Formula; Theory; Shortest film–substrate distance [Å]; Interfacial dipole shift [eV]
Fm-3m Ag(110) on C2/c SrGa4O7(110); r2SCAN+rVV10; 2.21; 0.0951
P63/mmc TaS2(0001) on Pm-3m ScF3(110); r2SCAN+rVV10; 2.94; -0.939
cubic ZrN(100) grown on trigonal Cs2PtC2(11-20); r2SCAN+rVV10; 2.70; 0.90
cubic MgPd(100) grown on monoclinic NdSe2(100); r2SCAN+rVV10; 2.41; -0.60